GFN1-xTB (tight binding) predicts that HfTi<sub>3</sub>O<sub>8</sub> in C2/m has a unit-cell volume (24 atoms) of 232.7 Å³.